DFT-PBE gives Ce2Mn2Cu9Zn6 (space group R-3m) a volume of the unit cell (hexagonal axes, 57 atoms) of 857.3 Å³.

r²SCAN+rVV10 predicts that Ca4LaAsTe4 (space group I4/m) has a volume of the unit cell of 628.8 Å³, a number of atoms in the cell of 20 and a volume per atom of 31.44 Å³.